Computed values

Q: What does r2SCAN+rVV10 give for Ta28AgTe4Se4 (space group P-42m)?
A: The unit cell volume is 733.0 Å³ and the number of atoms in the cell is 37.

Task: estimate the r²SCAN result for RhPt3 (space group I4/mmm).
Answer: unit cell volume (8 atoms) 119.9 Å³